Computed values

ScBa2NbO6 (space group P4/mmm); MACE-MPA-0 (machine-learned potential); unit cell volume (10 atoms): 145.7 Å³
BaMnCoP2 (space group I-4m2); PET-OMat-S (machine-learned potential); unit cell volume (Z = 2): 184.2 Å³; volume per atom: 18.42 Å³
PdAgB2F8 (space group P-3m1, trigonal); mBEEF; cell volume V (Z = 1): 180.8 Å³
Co2Zn2Ga (space group P4/mbm, tetragonal); DFT-PBEsol; cell volume V: 127.9 Å³; number of formula units Z: 2
In3Bi3Se3S5 (space group P1); PET-OMAD-S (machine-learned potential); unit cell volume (Z = 1): 387.2 Å³; volume per atom: 27.66 Å³
Ho4OsBr4 (space group C2/c, monoclinic); r2SCAN+rVV10; volume of the conventional unit cell (36 atoms): 993.2 Å³
H2HgF4 (space group C2/m, monoclinic); r2SCAN+D3(BJ); cell volume V: 160.0 Å³; number of formula units Z: 2
ω-titanium; GFN1-xTB (tight binding); cell volume (3 atoms): 54.79 Å³